{"formula": "tetragonal Sn4Cu9Sr", "sg": "I4/mcm", "xc": "r2SCAN meta-GGA", "volume of the conventional unit cell [Å³]": 921.8, "number of atoms in the cell": 56}
{"formula": "hexagonal GaIr", "sg": "P63/mmc", "xc": "DFT (PBEsol)", "conventional cell volume (Z = 2) [Å³]": 63.25}
{"formula": "beta-HgS", "sg": "F-43m", "xc": "Stillinger-Weber (force field)", "volume of the conventional unit cell (8 atoms) [Å³]": 201.0}
{"formula": "cubic Laves phase Ru2La", "xc": "PET-OMAD-S (machine-learned potential)", "conventional cell volume [Å³]": 441.4, "number of atoms in the cell": 24}
{"formula": "tetragonal V2Ac2LaN6", "sg": "P4/nmm", "xc": "r2SCAN meta-GGA", "unit cell volume [Å³]": 321.6, "number of atoms in the cell": 22, "volume per atom [Å³]": 14.62}
{"formula": "hexagonal SrLi4P2", "sg": "P63/mmc", "xc": "r2SCAN meta-GGA", "cell volume V (Z = 2) [Å³]": 249.5, "volume per atom [Å³]": 17.82}
{"formula": "Sb2B3N5", "sg": "R3m", "xc": "MACE-MPA-0 (machine-learned potential)", "cell volume (hexagonal axes) [Å³]": 308.2, "number of formula units Z": 3, "volume per atom [Å³]": 10.27}
{"formula": "orthorhombic TiW4C5", "sg": "Amm2", "xc": "DFT (PBEsol)", "unit-cell volume (Z = 2) [Å³]": 206.2}
{"formula": "MoRuN2", "sg": "P63/mmc", "xc": "DFT (PBEsol)", "unit cell volume (Z = 2) [Å³]": 77.81}
{"formula": "inverse perovskite InEr3N", "xc": "r2SCAN meta-GGA", "unit cell volume [Å³]": 109.1, "number of atoms in the cell": 5}
{"formula": "cubic WTl2Br6", "sg": "Fm-3m", "xc": "HSE06 hybrid DFT", "conventional cell volume (Z = 4) [Å³]": 1138}
{"formula": "Ga2Al2NAs3", "sg": "R3m", "xc": "DFT (PBE)", "volume of the conventional unit cell (hexagonal axes, Z = 3) [Å³]": 494.4, "volume per atom [Å³]": 20.60}
{"formula": "Ba3Ga4Si2", "sg": "C2/m", "xc": "r2SCAN meta-GGA", "cell volume (Z = 2) [Å³]": 493.9}
{"formula": "SrBaTi2O6", "sg": "P4/mmm", "xc": "rigid-ion Morse (force field)", "volume of the unit cell [Å³]": 124.5, "number of formula units Z": 1, "volume per atom [Å³]": 12.45}
{"formula": "rhombohedral ordered In0.625Ga0.375P", "sg": "R3m", "xc": "HSE06 hybrid DFT", "volume of the unit cell (hexagonal axes, 48 atoms) [Å³]": 1137}
{"formula": "tetragonal In2ZnY3", "sg": "P4/mmm", "xc": "PET-OMat-S (machine-learned potential)", "unit cell volume [Å³]": 152.2, "number of formula units Z": 1, "volume per atom [Å³]": 25.36}
{"formula": "Ti2Mo2N3", "sg": "I4/mmm", "xc": "PET-OMat-S (machine-learned potential)", "volume of the conventional unit cell [Å³]": 150.4, "number of atoms in the cell": 14}
{"formula": "trigonal In4Te2SeS", "sg": "P3m1", "xc": "PET-OMAD-S+D3(BJ) (machine-learned potential)", "unit cell volume [Å³]": 235.5, "number of formula units Z": 1, "volume per atom [Å³]": 29.43}
{"formula": "monoclinic AlGaN2", "sg": "Cm", "xc": "DFT (PBE)", "unit cell volume [Å³]": 179.1, "number of formula units Z": 4}
{"formula": "monoclinic SnCdSTe", "sg": "P2/m", "xc": "r2SCAN meta-GGA", "conventional cell volume [Å³]": 208.3, "number of atoms in the cell": 8}
{"formula": "Cs2KCoF6", "sg": "Fm-3m", "xc": "r2SCAN meta-GGA", "unit-cell volume [Å³]": 698.4, "number of atoms in the cell": 40}
{"formula": "cubic InAuNi2", "sg": "Fm-3m", "xc": "MACE-MPA-0 (machine-learned potential)", "unit cell volume [Å³]": 236.8, "number of atoms in the cell": 16, "volume per atom [Å³]": 14.80}
{"formula": "orthorhombic Mg21O20", "sg": "Pmmm", "xc": "r2SCAN meta-GGA", "volume of the unit cell [Å³]": 453.1, "number of formula units Z": 1}
{"formula": "orthorhombic InIr5Lu2B2", "sg": "Cmmm", "xc": "r2SCAN meta-GGA", "cell volume [Å³]": 295.8, "number of formula units Z": 2, "volume per atom [Å³]": 14.79}
{"formula": "cubic In5Sr", "sg": "F-43m", "xc": "PET-OMAD-S (machine-learned potential)", "unit-cell volume [Å³]": 660.6, "number of formula units Z": 4}
{"formula": "orthorhombic HgCaBaP2", "sg": "Cmc21", "xc": "r²SCAN+rVV10", "volume of the unit cell (20 atoms) [Å³]": 521.0, "volume per atom [Å³]": 26.05}
{"formula": "monoclinic In4As3P", "sg": "Cm", "xc": "DFT-LDA", "volume of the unit cell [Å³]": 430.7, "number of formula units Z": 2}
{"formula": "scheelite-type RbIO4", "xc": "PBE0", "cell volume (24 atoms) [Å³]": 475.2}
{"formula": "trigonal HfTi2CN2", "sg": "P3m1", "xc": "RPBE", "cell volume (Z = 1) [Å³]": 64.47, "volume per atom [Å³]": 10.75}
{"formula": "tetragonal NiZnO2", "sg": "I41/amd", "xc": "HSE06 hybrid DFT", "unit cell volume [Å³]": 150.9, "number of atoms in the cell": 16, "volume per atom [Å³]": 9.430}
{"formula": "NbMoCo6", "sg": "P4/mmm", "xc": "DFT (PBEsol)", "unit cell volume [Å³]": 91.83, "number of formula units Z": 1}
{"formula": "rhombohedral Zn3CaBa2O3S3", "sg": "R3", "xc": "DFT (PBEsol)", "unit-cell volume (hexagonal axes, 36 atoms) [Å³]": 695.6}